DFT results

formula; space group; system; functional; result
tetragonal LaPdSn5; P4/mmm; -; r²SCAN; "real relative permittivity (n² − k²) at 633 nm -15; imaginary permittivity ε″ at 633 nm 25"
tetragonal Ti2WGe2; P4/mbm; -; PET-OMat-S (machine-learned potential); "G_VRH 92.25 GPa; Young's modulus (Voigt–Reuss–Hill average) 233.2 GPa; elastic modulus C11 288.9 GPa; elastic modulus C12 162.4 GPa; elastic modulus C13 94.72 GPa; elastic modulus C33 229.8 GPa"
orthorhombic Ca2In2O5; Ima2; negative charge carriers (e⁻); r²SCAN + SOC; "300 K Seebeck coefficient when doped to 1e+18 carriers per cubic centimeter -362 μV/K; 300 K Seebeck coefficient when doped to 1e+19 carriers per cubic centimeter -176 μV/K; 300 K Seebeck coefficient when doped to 1e+20 carriers per cubic centimeter -51 μV/K"
K2TiH2F8; P21/c; -; r²SCAN; "main component Vzz of the EFG tensor at K -1.23 ×10²¹ V/m²; asymmetry parameter of the electric field gradient at K 0.23; absolute value of the nuclear quadrupole coupling constant of potassium 1.80 MHz; highest NQR transition frequency for K 0.907 MHz; main component Vzz of the EFG tensor at Ti 4.57 ×10²¹ V/m²; asymmetry parameter of the electric field gradient at Ti 0.13"
trigonal PbFePtO6; P-3; -; HSE06; calculated minimum vertical gap between the valence and conduction bands 1.38 eV
trigonal Ba3SnTa2O9; P-3m1; -; r²SCAN; "G-modulus 45.5 GPa; Young's modulus of elasticity 121 GPa; Poisson's coefficient ν 0.32; density 7.43 g cm⁻³; inverse volume compressibility 113 GPa; universal anisotropy 0.33"
Fe7Co2; P-3m1; -; optPBE-vdW; mean atomic volume 11.6 Å^3/atom
C_As at the Al0.25Ga0.75As/GaAs(001) interface; -; 1.56×10¹⁴ cm⁻²; HSE06; "dopant energy at the interface relative to that in bulk GaAs -0.11 eV; dopant energy at the interface relative to that in bulk Al0.25Ga0.75As -0.04 eV; energy of partitioning from GaAs into Al0.25Ga0.75As -0.07 eV"
12L-perovskite Ba4CeIr3O12; -; -; r²SCAN; total spin moment (SOC included) 0.78 μB per formula unit
monoclinic Na3Mg2RuO6; C2/m; -; r²SCAN; bulk elastic modulus 112 GPa
rhombohedral K2SnTeO6; R3; Mössbauer signal from 119Sn nuclei; r²SCAN; "Sn isomer shift δ (vs. CaSnO3 or SnO2) 0.18 mm/s; Sn quadrupole splitting -0.36 mm/s; main component Vzz of the EFG tensor at Sn 4.37 ×10²¹ V/m²; asymmetry parameter of the electric field gradient at Sn 0.00"
phosgenite (Pb2(CO3)Cl2); -; -; r²SCAN; calculated band gap 3.76 eV
orthorhombic Sc2PtZn3; Fmmm; -; r²SCAN; "distance between nearest zinc atoms 2.47 angstrom; shortest Pt–Zn distance 2.55 angstrom; shortest Sc–Pt distance 2.90 angstrom; shortest Sc–Zn distance 2.94 angstrom"
monoclinic Cs3NaIn2Br6; C2/m; -; r²SCAN+rVV10; "main component Vzz of the EFG tensor at Na 0.24 ×10²¹ V/m²; asymmetry parameter of the electric field gradient at Na 0.57; absolute value of the nuclear quadrupole coupling constant of sodium 0.608 MHz; highest NQR transition frequency for Na 0.320 MHz; main component Vzz of the EFG tensor at In 1.68 ×10²¹ V/m²; asymmetry parameter of the electric field gradient at In 0.25"
monoclinic FeCo2Pt5Ni2; P2/m; -; PBEsol; "cell length a 4.517 angstrom; b 2.672 angstrom; lattice constant c 10.84 angstrom; density 16.16 g cm⁻³; average nearest-neighbour interatomic distance 2.596 angstrom; conventional unit-cell parameter β 95.80 degrees"
Hf5MnSb2; I4/mcm; -; r²SCAN; "distance between nearest hafnium atoms 2.76 angstrom; shortest Hf–Mn distance 2.76 angstrom; distance between nearest manganese atoms 2.76 angstrom; shortest Hf–Sb distance 2.88 angstrom"